CoGa2MnPt2Ti2 in P-4m2 | r²SCAN | imaginary part of the dielectric constant due to interband transitions at 3 eV 18 | imaginary part of the dielectric constant due to interband transitions at 5 eV 11
AgGe3La2Pd4 in P-4m2 | r²SCAN | imaginary part of the dielectric constant due to interband transitions at 3 eV 8.9 | imaginary part of the dielectric constant due to interband transitions at 5 eV 6.7
Sr3Zn2Ga4 in C2/m | r²SCAN | imaginary part of the dielectric constant due to interband transitions at 3 eV 8.9 | imaginary part of the dielectric constant due to interband transitions at 5 eV 5.6
BaScZn4 in P6/mmm | r²SCAN | imaginary part of the dielectric constant due to interband transitions at 0.5 eV 38 | imaginary part of the dielectric constant due to interband transitions at 0.75 eV 46 | imaginary part of the dielectric constant due to interband transitions at 1 eV 33 | imaginary part of the dielectric constant due to interband transitions at 1.25 eV 21 | imaginary part of the dielectric constant due to interband transitions at 1.5 eV 17 | imaginary part of the dielectric constant due to interband transitions at 2 eV 13
AgS4Sc2 in Fd-3m | r²SCAN | imaginary part of the dielectric constant due to interband transitions at 0.5 eV 30 | imaginary part of the dielectric constant due to interband transitions at 0.75 eV 12 | imaginary part of the dielectric constant due to interband transitions at 1 eV 4.7 | imaginary part of the dielectric constant due to interband transitions at 1.25 eV 2.5 | imaginary part of the dielectric constant due to interband transitions at 1.5 eV 1.4 | imaginary part of the dielectric constant due to interband transitions at 2 eV 1.2
Ga12Ho4Pd in Im-3m | r²SCAN | imaginary part of the dielectric constant due to interband transitions at 3 eV 17 | imaginary part of the dielectric constant due to interband transitions at 5 eV 8.0
Ca2CuNi3 in R-3m | r²SCAN | imaginary part of the dielectric constant due to interband transitions at 3 eV 9.8 | imaginary part of the dielectric constant due to interband transitions at 5 eV 5.4
Ag6ScZn8 in R-3 | r²SCAN | imaginary part of the dielectric constant due to interband transitions at 0.5 eV 106 | imaginary part of the dielectric constant due to interband transitions at 0.75 eV 72 | imaginary part of the dielectric constant due to interband transitions at 1 eV 70 | imaginary part of the dielectric constant due to interband transitions at 1.25 eV 51 | imaginary part of the dielectric constant due to interband transitions at 1.5 eV 33 | imaginary part of the dielectric constant due to interband transitions at 2 eV 20
AlGePr in I41md | r²SCAN | imaginary part of the dielectric constant due to interband transitions at 3 eV 14 | imaginary part of the dielectric constant due to interband transitions at 5 eV 11
B3Ni7 in P63mc | r²SCAN | imaginary part of the dielectric constant due to interband transitions at 3 eV 12 | imaginary part of the dielectric constant due to interband transitions at 5 eV 7.8
Au2Ge4Sr3 in C2/m | r²SCAN | imaginary part of the dielectric constant due to interband transitions at 0.5 eV 22 | imaginary part of the dielectric constant due to interband transitions at 0.75 eV 31 | imaginary part of the dielectric constant due to interband transitions at 1 eV 22 | imaginary part of the dielectric constant due to interband transitions at 1.25 eV 18 | imaginary part of the dielectric constant due to interband transitions at 1.5 eV 14 | imaginary part of the dielectric constant due to interband transitions at 2 eV 14
La3Rh4Si4 in Immm | r²SCAN | imaginary part of the dielectric constant due to interband transitions at 3 eV 14 | imaginary part of the dielectric constant due to interband transitions at 5 eV 8.2
Ca2RuPt3Si4 in P-4m2 | r²SCAN | imaginary part of the dielectric constant due to interband transitions at 3 eV 8.6 | imaginary part of the dielectric constant due to interband transitions at 5 eV 6.6
CHf5N4 in R-3m | r²SCAN | imaginary part of the dielectric constant due to interband transitions at 3 eV 2.0 | imaginary part of the dielectric constant due to interband transitions at 5 eV 5.1
CuHfScZr in P4mm | r²SCAN | imaginary part of the dielectric constant due to interband transitions at 0.5 eV 60 | imaginary part of the dielectric constant due to interband transitions at 0.75 eV 58 | imaginary part of the dielectric constant due to interband transitions at 1 eV 44 | imaginary part of the dielectric constant due to interband transitions at 1.25 eV 35 | imaginary part of the dielectric constant due to interband transitions at 1.5 eV 26 | imaginary part of the dielectric constant due to interband transitions at 2 eV 16
CoGa4La in Pmma | r²SCAN | imaginary part of the dielectric constant due to interband transitions at 0.5 eV 20 | imaginary part of the dielectric constant due to interband transitions at 0.75 eV 27 | imaginary part of the dielectric constant due to interband transitions at 1 eV 33 | imaginary part of the dielectric constant due to interband transitions at 1.25 eV 43 | imaginary part of the dielectric constant due to interband transitions at 1.5 eV 44 | imaginary part of the dielectric constant due to interband transitions at 2 eV 31
B2Rh7Sr3 in R-3m | r²SCAN | imaginary part of the dielectric constant due to interband transitions at 3 eV 9.1 | imaginary part of the dielectric constant due to interband transitions at 5 eV 7.2
Au2Ca8Rh in C2/m | r²SCAN | imaginary part of the dielectric constant due to interband transitions at 0.5 eV 58 | imaginary part of the dielectric constant due to interband transitions at 0.75 eV 37 | imaginary part of the dielectric constant due to interband transitions at 1 eV 22 | imaginary part of the dielectric constant due to interband transitions at 1.25 eV 18 | imaginary part of the dielectric constant due to interband transitions at 1.5 eV 14 | imaginary part of the dielectric constant due to interband transitions at 2 eV 10
Sc3Ni4P4 in Immm | r²SCAN | imaginary part of the dielectric constant due to interband transitions at 3 eV 13 | imaginary part of the dielectric constant due to interband transitions at 5 eV 9.3
AgAl3Ga4Sr2 in P-4m2 | r²SCAN | imaginary part of the dielectric constant due to interband transitions at 3 eV 18 | imaginary part of the dielectric constant due to interband transitions at 5 eV 4.7
NbP (niobium phosphide) in P-6m2 | r²SCAN | imaginary part of the dielectric constant due to interband transitions at 0.5 eV 14 | imaginary part of the dielectric constant due to interband transitions at 0.75 eV 20 | imaginary part of the dielectric constant due to interband transitions at 1 eV 20 | imaginary part of the dielectric constant due to interband transitions at 1.25 eV 20 | imaginary part of the dielectric constant due to interband transitions at 1.5 eV 23 | imaginary part of the dielectric constant due to interband transitions at 2 eV 23
NbW in Fd-3m | r²SCAN | imaginary part of the dielectric constant due to interband transitions at 3 eV 21 | imaginary part of the dielectric constant due to interband transitions at 5 eV 23
Ir2La3Rh7 in R-3m | r²SCAN | imaginary part of the dielectric constant due to interband transitions at 0.5 eV 98 | imaginary part of the dielectric constant due to interband transitions at 0.75 eV 61 | imaginary part of the dielectric constant due to interband transitions at 1 eV 44 | imaginary part of the dielectric constant due to interband transitions at 1.25 eV 46 | imaginary part of the dielectric constant due to interband transitions at 1.5 eV 44 | imaginary part of the dielectric constant due to interband transitions at 2 eV 27
Au3Ge4PdY2 in P-4m2 | r²SCAN | imaginary part of the dielectric constant due to interband transitions at 3 eV 11 | imaginary part of the dielectric constant due to interband transitions at 5 eV 8.1